| compound | space group | case | lab value | method | remark | result |
|---|---|---|---|---|---|---|
| Tl3VSe4 | I-43m | Tl vacancy | - | r2SCAN+rVV10 with HSE06 band edges | further charges may be stable | no. of unpaired e⁻ (charge 0) 1; no. of unpaired e⁻ (charge -1) 0.00 |
| barium gold germanide (BaAuGe3) | I4mm | lattice parameters set to BaIrGe3 values | - | MS-B86bl | - | electronic density of states near the Fermi level (within about 0.2 eV) 0.211 states/eV per atom |
| Li9Mg3P4O16F3 | P63 | - | - | HSE06 | - | calculated band-gap energy 7.68 eV |
| Ti4Nb3Mo4 intermetallic | C2/m | - | - | r2SCAN | - | average Bader charge of Ti 0.96 e; average Bader charge of Nb 0.10 e; average Bader charge of Mo -1.04 e |
| manganese metatitanate | Pnma | - | - | r2SCAN+U | - | average electron effective mass 1.30 m₀ |
| WCu6SiS8 | P63mc | 300 K | - | r2SCAN | - | a-axis phonon thermal conductivity κ_ph 5.7 W/(m K); b-axis lattice thermal conductivity 5.7 W/(m K); c-axis lattice thermal conductivity 5.3 W/(m K) |
| barium palladium zinc phosphide (Ba2Pd7ZnP3) | I-4m2 | - | - | r2SCAN | - | imaginary part of the dielectric constant due to interband transitions at 3 eV 8.5; imaginary part of the dielectric constant due to interband transitions at 5 eV 5.3 |
| niobium nickel silicide (NbNi2Si3) | P-4m2 | lattice parameters set to VNi2Si3 values | - | r2SCAN | - | wavenumber of the lowest-lying optical phonon at the Brillouin zone centre (negative if imaginary) 159.5 cm^-1 |
| magnesium metagermanate | P21/m | - | - | r2SCAN+rVV10 | - | hole DOS effective mass 8.3 m₀; effective density of states for holes at T = 300 K 6e+20 cm⁻³; energy offset between the first and second valence bands 0.00 eV |
| rubidium manganese mercury chloride (Rb2MnHgCl6) | Fm-3m | (100)-oriented surface, 14.4 Å thick layer | - | PBEsol | not the ground state | γ_surf 0.21 J m⁻² |
| Ca2ZnO3 | Cmc21 | - | - | r2SCAN | - | stiffness matrix element C44 59.4 GPa; stiffness matrix element C55 53.6 GPa; stiffness matrix element C66 15.1 GPa |
| Ca(OTf)2 | R-3 | - | - | r2SCAN+rVV10 | - | average electron effective mass 0.91 m₀ |
| SnSc4SiN | Cmcm | - | - | r2SCAN | - | resistivity × MFP, worst axis 28.1 ×10⁻¹⁶ Ω m²; spin polarization of the current 26 % |
| calcium strontium sulfide (CaSr3S4) | P4/mmm | - | - | r2SCAN | without LO-TO splitting | highest phonon wavenumber at q = 0 (without LO–TO splitting) 283 cm^-1 |
| Ti3Ge5As | C2 | - | - | optPBE-vdW | - | electronic density of states near the Fermi level (within about 0.2 eV) 0.400 states/eV per atom |
| PbK2Se2O8 | R-3m | - | - | r2SCAN+rVV10 | - | E_form -1.39 eV/atom |
| SnCdAg2Se2S2 | Fmm2 | - | - | r2SCAN+rVV10 | - | specific heat at constant volume at 298 K 0.282 J/(g K) |
| Sc3Zn11 intermetallic | Immm | - | - | r2SCAN | - | stiffness matrix element C44 51.5 GPa; stiffness matrix element C55 47.0 GPa; stiffness matrix element C66 63.6 GPa |
| BaSeS3 | Pnma | - | - | r2SCAN+rVV10 shifted to the HSE06 gap | - | n_∞ 2.48; high-frequency relative permittivity 6.13; refractive index at 589 nm 2.69; zero-frequency electronic birefringence Δn(0) 0.321; double refraction for 589 nm light 0.426; direct-transition absorption onset at α = 1 × 10⁴ cm⁻¹ 2.59 eV |
| Zr3NiIr2Ga2Al | Amm2 | - | - | r2SCAN | - | plasma frequency 3.54 eV; rms electron group velocity at E_F 4.36 ×10⁵ m/s; bulk resistivity × electron mean free path 19.2 ×10⁻¹⁶ Ω m²; minimum plasma frequency 1.57 eV; maximum plasma energy ħω_p 5.69 eV; resistivity × MFP along the best axis 7.92 ×10⁻¹⁶ Ω m² |
| zinc manganese fluoride (ZnMnF6) | P-31c | - | ZnMnF6 (phase not stated): saturation moment per atom 0.359 μB (4.2 K) | r2SCAN+U | - | saturation magnetization 0.38 T |
| zirconium tin nitride (Zr5Sn3N) | P63/mcm | (0001)-oriented surface, terminated by half a plane of Zr2N over Zr3Sn3 | - | r2SCAN | - | direction-averaged surface stress (tensile positive) 1.6 N/m |
| Ba3CaTe4 | Cmmm | - | - | PET-MAD-S 1.6+D3(BJ) (machine-learned potential) | - | wavenumber of the lowest-lying optical phonon at the Brillouin zone centre (negative if imaginary) 42.11 cm^-1 |
| In4Al3As2P5 | R3m | - | - | PBEsol | - | E_form -0.31 eV/atom |
| perovskite bismuth indate | Pna21 | H interstitial | - | HSE06 | - | (+/−) level relative to the valence band maximum 3.13 eV; (+/−) level's depth below the conduction band minimum 1.05 eV |
| cesium rubidium vanadium nitride (CsRbV2N4) | F-43m | under uniaxial strain of +2% in the [110] direction | - | LDA | - | calculated E_g (direct) 0.510 eV |
| hafnium titanium nitride (Hf4TiN5) | I4/m | (110)-oriented surface, 10.0 Å thick layer | - | MS-B86bl | - | WF 2.44 eV |
| CrNbS4 | P2/m | - | - | r2SCAN+rVV10 | - | unsigned quadrupole coupling constant (QCC) of Nb 39.3 MHz; highest NQR transition frequency for Nb 5.99 MHz |
| LiAu4Al intermetallic | C2/m | - | - | HSE06 | - | calculated band-gap energy 0.00 eV |
| calcium hydroxide chloride | P63mc | Mn at the Ca position | - | r2SCAN with HSE06 band edges | - | luminescence band width at 300 K for capture of an electron by the defect with charge +1 0.78 eV |
| La3RuCu intermetallic | C2/m | - | - | r2SCAN | - | width of the energy range where the principal components of Re ε differ in sign 0.00 eV; average interband contribution to Im(ε) in the 800–2500 nm range 44 |
| In2Zr8C3N3 | P-3m1 | - | - | r2SCAN | - | plasma frequency 2.59 eV; rms electron group velocity at E_F 4.16 ×10⁵ m/s; bulk resistivity × electron mean free path 31.5 ×10⁻¹⁶ Ω m²; minimum plasma frequency 1.68 eV; maximum plasma energy ħω_p 2.95 eV; resistivity × MFP along the best axis 24.9 ×10⁻¹⁶ Ω m² |